Calculated properties

At the PET-MAD-S 1.6+D3(BJ) (machine-learned potential) level, LiYI4 (C2/m, No. 12) shows a conventional cell volume (Z = 2) of 436.4 Å³ and a volume per atom of 36.37 Å³.
According to DFT-r2SCAN, TlAlSSe (R3m, No. 160) has a volume of the conventional unit cell (hexagonal axes, 12 atoms) of 268.5 Å³.
At the rev-vdW-DF2 level, GeSb2Te4 (R3m) shows a unit cell volume (hexagonal axes) of 654.7 Å³ and a number of atoms in the cell of 21.
According to PET-OMat-S (machine-learned potential), purple plague (Al2Au) (Fm-3m) has a volume of the conventional unit cell (Z = 4) of 221.6 Å³.
At the PET-MAD-S 1.6 (machine-learned potential) level, Ca2SbF (R-3m, No. 166) shows a conventional cell volume (hexagonal axes, 12 atoms) of 298.3 Å³.
According to PET-OMAD-S (machine-learned potential), Y4In3GaSe2 (Pm, No. 6) has a unit cell volume of 240.3 Å³ and a number of formula units Z of 1.
At the DFT-HSE06 level, Zn12TiS13 (I-4, No. 82) shows a unit cell volume (Z = 2) of 1053 Å³.
According to DFT-r2SCAN, L12 AlCu3 (Pm-3m) has a unit cell volume (4 atoms) of 48.38 Å³.
According to r²SCAN+rVV10, PbC6ClF (P1, No. 1) has a cell volume (18 atoms) of 251.8 Å³.
According to DFT-r2SCAN, RhPdSi (F-43m) has a volume of the conventional unit cell of 176.8 Å³ and a number of atoms in the cell of 12.
At the DFT-r2SCAN level, Ba3PtSb2 (Pnma, No. 62) shows a volume of the unit cell of 872.2 Å³ and a number of formula units Z of 4.
At the r²SCAN+rVV10 level, Co2NbTe3 (P21/m, No. 11) shows a unit cell volume (12 atoms) of 275.9 Å³.
At the DFT-PBE level, SrAu2 (P6/mmm, No. 191) shows a conventional cell volume of 78.56 Å³ and a number of formula units Z of 1.
According to DFT-r2SCAN, Heusler ErPd2In has a volume of the unit cell (16 atoms) of 300.3 Å³.
At the DFT-r2SCAN level, Ti6CrAl5 (P2/m, No. 10) shows a conventional cell volume of 188.2 Å³ and a number of atoms in the cell of 12.
At the DFT-PBEsol level, Ti4Pd4Zn (I4/mmm) shows a volume of the conventional unit cell (Z = 2) of 268.9 Å³.
According to DFT-HSE06, Mg2Zn2Te3Se (Pm, No. 6) has a unit cell volume (16 atoms) of 472.7 Å³.
According to SevenNet-l3i5 (machine-learned potential), Hf4CN (Cmmm) has a unit cell volume of 191.4 Å³, a number of formula units Z of 2 and a volume per atom of 15.95 Å³.
According to DFT-PBEsol, FeIr2Zn (P4/mmm, No. 123) (remark: not the ground state) has a unit cell volume (4 atoms) of 52.14 Å³.
At the DFT-PBEsol level, MnFeCoSi (F-43m, No. 216) shows a cell volume V of 169.5 Å³, a number of formula units Z of 4 and a volume per atom of 10.60 Å³.
At the DFT-PBEsol level, Sr2Tl2Se5 (Ima2, No. 46) shows a conventional cell volume (Z = 4) of 1089 Å³.
At the r²SCAN+rVV10 level, C3H9N3O3 (P-1, No. 2) shows a cell volume of 325.1 Å³ and a number of atoms in the cell of 36.
According to r²SCAN+U, MgMn2Ge4O12 (C2) has a volume of the conventional unit cell (Z = 2) of 454.5 Å³.
According to DFT-HSE06, ZrRh5 (P2/m, No. 10) has a cell volume of 87.26 Å³ and a number of formula units Z of 1.